Computed values

* CsCl-type YAg: r2SCAN meta-GGA ħΩ_p 5.1 eV, root mean square electron velocity on the Fermi surface 0.65 ×10⁶ m/s, spin-summed density of states at the Fermi energy 0.56 per eV per atom, λ 0.35, transport e-ph coupling strength (λ_tr) 0.41, λ_tr-weighted median phonon energy 7.6 meV
* CoTe2 (P-3m1): r2SCAN meta-GGA ω_p (E ∥ a) 4.9 eV, plasma energy along the c axis 3.2 eV
* MoNi3 (Pmmn): r2SCAN meta-GGA ω_p (E ∥ a) 2.8 eV, b-axis plasma energy 5.7 eV, plasma energy along the c axis 2.4 eV
* Er3Cu4Si4 (Immm): r2SCAN meta-GGA ω_p (E ∥ a) 4.0 eV, b-axis plasma energy 3.1 eV, plasma energy along the c axis 2.5 eV
* BaNi2Ga (R-3m): r2SCAN meta-GGA ħΩ_p 3.7 eV, root mean square electron velocity on the Fermi surface 0.51 ×10⁶ m/s, ħω_ln 12 meV, coupling-weighted RMS phonon energy 15 meV, Eliashberg function moment 2∫ω α²F(ω) dω 59 meV², phonon energy at which the cumulative electron-phonon coupling λ(ω) reaches half its total 13 meV
* rock-salt HfC (Fm-3m): PBEsol + spin-orbit coupling ħΩ_p 3.3 eV, root mean square electron velocity on the Fermi surface 0.63 ×10⁶ m/s, spin-summed density of states at the Fermi energy 0.13 per eV per atom, λ 0.17, transport e-ph coupling strength (λ_tr) 0.20, λ_tr-weighted median phonon energy 60 meV
* IrAl4Ge (I41/amd): PBEsol + spin-orbit coupling ħΩ_p 4.5 eV, root mean square electron velocity on the Fermi surface 0.73 ×10⁶ m/s, ħω_ln 20 meV, coupling-weighted RMS phonon energy 26 meV, Eliashberg function moment 2∫ω α²F(ω) dω 230 meV², phonon energy at which the cumulative electron-phonon coupling λ(ω) reaches half its total 20 meV
* Zr10Ge7 (P-31m): r2SCAN meta-GGA ω_p (E ∥ a) 1.8 eV, plasma energy along the c axis 3.5 eV